DFT results

β-La2WO6 (space group P212121) by r²SCAN -> electron effective mass along the a axis 7.7 m0, electron m* (∥ c) 14 m0, effective electron mass in the b direction 22 m0
BaSbF (space group P2₁/m, #11) by r²SCAN+rVV10 -> number of electrons in occupied 2p states per F atom 5.7, occupied F 2p band centre relative to EF -6.82 eV
FeGeOS (space group Pca21) by r²SCAN shifted to the HSE06 gap -> theoretical excess of the optical onset over the energy gap 0.17 eV, direct optical absorption onset E_onset at 10 μm⁻¹ 2.39 eV, 589 nm absorption coefficient due to k-conserving transitions 0.00 per μm, ideal solar cell efficiency η (thickness L = 0.5 μm, direct absorption) 14.6 %
Sc₃Pt₂Sn₃ (space group P6̄2m, #189) by r²SCAN -> R at λ = 450 nm 53 %, R at λ = 550 nm 54 %, R at λ = 633 nm 58 %, R at λ = 650 nm 58 %